According to DFT (LDA), Cs2HgF4 (I4/mmm) has a unit cell volume of 288.8 Å³ and a number of atoms in the cell of 14.

At the DFT-r2SCAN level, monoclinic AgIr2O5 (P2/m) shows a unit cell volume of 181.8 Å³ and a number of atoms in the cell of 16.

According to r²SCAN+SOC, tetragonal La5CSe4 (I4) has a unit cell volume of 543.9 Å³, a number of atoms in the cell of 20 and a volume per atom of 27.19 Å³.

According to PET-OMAD-S (machine-learned potential), cadmium dolomite (CdMgC2O6) has a unit cell volume (hexagonal axes) of 309.0 Å³ and a number of atoms in the cell of 30.

At the DFT-PBEsol level, Ag6GaSn (Pmm2) shows a unit cell volume of 138.3 Å³ and a number of atoms in the cell of 8.

According to BEEF-vdW, orthorhombic MgSiPSb (I2_12_12_1) has a unit cell volume (16 atoms) of 410.9 Å³.

At the DFT-r2SCAN level, Ca6PdAu5 (Cmmm) shows a unit cell volume of 554.2 Å³ and a number of formula units Z of 2.

At the PET-OMat-S (machine-learned potential) level, monoclinic Ni3Sn4 (C2/m) shows a unit cell volume (14 atoms) of 254.8 Å³.

At the DFT (LDA) level, trigonal SnPtSe4 (P-3m1) shows a unit cell volume (Z = 1) of 131.0 Å³.

At the MACE-MPA-0 (machine-learned potential) level, full-Heusler MnCo2Al shows a unit cell volume of 187.3 Å³ and a number of formula units Z of 4.

According to DFT-r2SCAN, rhombohedral LTP has a unit cell volume (hexagonal axes, Z = 6) of 1314 Å³.

At the DFT-r2SCAN level, Zn24Ga23AsO24N24 (Cm) shows a unit cell volume (Z = 2) of 2252 Å³ and a volume per atom of 11.73 Å³.

At the PET-OMAD-S (machine-learned potential) level, Rb2NbI6 (Fm-3m) shows a unit cell volume (Z = 4) of 1411 Å³.

According to DFT-PBEsol, hexagonal La3Al4Ge2 (P-62m) has a unit cell volume of 201.3 Å³ and a number of formula units Z of 1.

At the DFT-r2SCAN level, CaAl2Si2-type BaMg2As2 (P-3m1) shows a unit cell volume of 135.2 Å³ and a number of atoms in the cell of 5.

According to rMS-RPBEl, monoclinic K3NbO2SeS (Cm) has a unit cell volume of 508.5 Å³, a number of atoms in the cell of 16 and a volume per atom of 31.78 Å³.

At the DFT-r2SCAN level, orthorhombic Sr2PdTl (Amm2) shows a unit cell volume (8 atoms) of 255.8 Å³ and a volume per atom of 31.97 Å³.

At the rev-vdW-DF2 level, cubic trifluorosulfonium tetrafluoroborate (P2_13) shows a unit cell volume of 692.6 Å³ and a number of formula units Z of 4.

At the rev-vdW-DF2 level, hexagonal Si3C2Ge (P6_3mc) shows a unit cell volume of 167.3 Å³, a number of formula units Z of 2 and a volume per atom of 13.94 Å³.

According to DFT-r2SCAN, orthorhombic BaPdSc2Se4 (Cmcm) has a unit cell volume of 766.4 Å³ and a number of formula units Z of 4.

At the DFT-r2SCAN level, monoclinic MgPtAu2O4 (P2/m) shows a unit cell volume of 102.9 Å³ and a number of atoms in the cell of 8.

At the r²SCAN+U level, monoclinic Ca2NiTeO6 (P2_1/c) shows a unit cell volume of 232.4 Å³ and a number of formula units Z of 2.

At the PET-OMAD-S (machine-learned potential) level, tetragonal TiV4Si3 (I4/mcm) shows a unit cell volume of 416.9 Å³ and a number of atoms in the cell of 32.

At the PBE+D3(BJ) level, orthorhombic NdLaTe6 (Amm2) shows a unit cell volume (Z = 2) of 489.5 Å³ and a volume per atom of 30.59 Å³.

According to DFT-r2SCAN, tetragonal CoVSi2 (P4/mmm) has a unit cell volume (Z = 1) of 45.89 Å³.

According to DFT-r2SCAN, trigonal Mg4Ti2O5N (P-3m1) has a unit cell volume (12 atoms) of 113.3 Å³.

At the DFT-r2SCAN level, monoclinic nickel diphosphide shows a unit cell volume of 176.8 Å³ and a number of atoms in the cell of 12.

At the OFR2 level, hexagonal Hf6CoSe2 (P-62m) shows a unit cell volume (9 atoms) of 163.8 Å³.

According to DFT-HSE06, Ag2Sn (P-1) has a unit cell volume of 120.3 Å³ and a number of formula units Z of 2.

At the r²SCAN+rVV10 level, AgCd2AlS4 (I-42m) shows a unit cell volume of 367.2 Å³, a number of formula units Z of 2 and a volume per atom of 22.95 Å³.

According to DFT-r2SCAN, orthorhombic GdAl4 (Imma) has a unit cell volume (Z = 4) of 380.4 Å³.

According to r²SCAN+U+rVV10, orthorhombic CsFeO2 (Ima2) has a unit cell volume of 292.0 Å³ and a number of atoms in the cell of 16.